According to PBEsol+DMFT at 600 K with a fixed double counting, tetragonal spinel CoV2O4 (double counting: fixed, bands: pbesol, kelvin: 600) has a DMFT magnetic-ion character of the band-edge states (lesser of the two edge values, 0 if there is no gap or a broad band defines it) of 0.00 %.
At the DFT (PBEsol) level, monoclinic Mg3Cd2HgTe6 (Cm) (-1.5% [100] uniaxial strain) shows an electron effective mass m* of 0.10 mₑ.
According to r²SCAN+rVV10, trigonal Ca2PtInGaAs3 (P3m1) has a formation energy per atom of -0.86 eV/atom.
At the r2SCAN meta-GGA level, monoclinic Rb3Ca2BiO6 (C2/m) shows an electron mass 15° off the a-axis of 0.53 mₑ, an electron effective mass me* along the b direction of 0.60 mₑ and an electron effective mass me* at 15° from the (001) normal of 0.69 mₑ.
According to r²SCAN+D3(BJ), triclinic WSBr4 (tungsten sulfide tetrabromide) (P-1) (remark: doubtful) has a directionally averaged hole effective mass (harmonic mean) of 1.923 mₑ.
According to r²SCAN+rVV10, monoclinic KCdAuS2 (P2/c) has an electron effective mass m* of 0.45 mₑ.
According to r2SCAN meta-GGA, tetragonal Sc2CuGa (P4/mmm) has a cell volume per atom of 17.9 Å³/atom.
At the r²SCAN+rVV10 level, SrRh4Bi12 (Im-3) shows a number of 4d electrons per rhodium atom in filled states of 8.4, a rhodium 4d band centre (filled states only, Fermi level at zero) of -2.79 eV, a number of 6s electrons per bismuth atom in filled states of 1.8, a bismuth 6s band centre (filled states only, Fermi level at zero) of -11.20 eV, a number of 6p electrons per bismuth atom in filled states of 3.2 and a bismuth 6p band centre (filled states only, Fermi level at zero) of -3.08 eV.
At the r2SCAN meta-GGA level, SrPbGeO4 (P212121) (remark: signs depend on the cell's orientation) shows a SHG tensor component d14 of -1.57 pm/V.
According to r2SCAN meta-GGA, hexagonal Mg6PtGa2 (P-62m) has a rigidity modulus of 32.8 GPa, an E-modulus of 82.4 GPa, a Poisson's coefficient ν of 0.26, a volumetric mass density of 4.65 g/cm^3, a bulk modulus B of 54.7 GPa and a universal anisotropic index of 0.59.
At the r2SCAN meta-GGA level, orthorhombic Ba2TaMoN5 (Cmc2_1) (T = 300 K) shows a median MFP of heat-carrying phonons of 14 nm, a κ-weighted median phonon speed of 2.1 km s⁻¹ and a median lifetime of heat-carrying phonons of 7.0 ps.
At the r2SCAN meta-GGA level, the (100) surface of BaLa2PtO5 (P4/mbm) (ending in La over 2 O, from the bulk band edges) shows a surface electron affinity χ of 0.50 eV.
At the r2SCAN meta-GGA level, rhombohedral Y2HfFe9 (R-3m) shows a density of states at the Fermi level of 0.60 per eV per atom.
At the r²SCAN+rVV10 level, tetragonal ZnSiAs2(110)/tetragonal MgAs4(100) shows a work of separation of 0.78 J m-2, a minimum interfacial distance of 2.34 Å and an interface dipole of 0.21 eV.
At the HSE06+BSE level, trigonal RbZnCoH6 (P312) shows an energy of the lowest optically active exciton of 2.786 eV.
According to r²SCAN+SOC, free holes in monoclinic Ba2TiOF6 (Cc) has a 900 K Seebeck coefficient when doped to 1e+18 carriers per cubic centimeter of 777 μV/K, a 900 K Seebeck coefficient when doped to 1e+19 carriers per cubic centimeter of 578 μV/K, a 900 K Seebeck coefficient when doped to 1e+20 carriers per cubic centimeter of 380 μV/K and a 900 K Seebeck coefficient when doped to 1e+21 carriers per cubic centimeter of 181 μV/K.
According to BLYP+D3, a neutral In interstitial in In3Al2NP4 (Cm) (30-atom cell) (remark: doubtful: the moment doesn't fit the electron count, so bands are partly filled on this k-mesh) has a calculated gap between the highest occupied and lowest unoccupied levels of 0.000 eV.
According to DFT (PBEsol), the (11-20) rhombohedral Na2Li2CaBi2 surface (R-3m) (9.9 Å thick) has a VBM depth below vacuum of 3.64 eV.
According to r2SCAN meta-GGA, cubic V3W5 (Im-3m) (-2.4% [111] uniaxial strain) has a N(E) within ~0.2 eV of EF of 0.556 states/eV per atom and a uniaxial stress σ (positive in tension) of -7.787 GPa.
At the r2SCAN meta-GGA level, tetragonal YPt7Si2 (I4/mmm) shows a rigidity modulus of 71.0 GPa, an E-modulus of 191 GPa, a Poisson's coefficient ν of 0.35, a volumetric mass density of 15.5 g/cm^3, a bulk modulus B of 208 GPa and a universal anisotropic index of 0.73.
Experimentally, La2S3 (phase not stated) has a refractive index of 2.85 (at 589 nm, only one index listed). Experimentally, La2S3 (γ, Th3P4-defect structure, I-43d) has an electronic permittivity of 7. At the r2SCAN meta-GGA level, rhombohedral La2S3 (lanthanum(III) sulfide) (R-3) shows a lowest ω_opt(Γ) (< 0 if imaginary) of 70.11 cm^-1, an average high-frequency dielectric constant of 5.009, a direction-averaged n(0) of 2.238 and a double refraction (ne − no) of -0.148.
At the r2SCAN meta-GGA level, monoclinic Ca3HfSnO7 (Cc) shows a volumetric mass density of 5.56 g/cm^3, an energy above the convex hull of competing phases of 29 meV per atom and an atomization energy per atom of 6.07 eV/atom.
According to r²SCAN+rVV10, tetragonal Ag4ICl3 (I-42m) has an electron effective mass in the ab plane of 0.29 mₑ and an effective mass of electrons along the crystallographic c axis of 0.28 mₑ.
According to HSE06 hybrid DFT, orthorhombic Sr3SiAs4 (Pnma) has a calculated electronic band gap of 1.70 eV.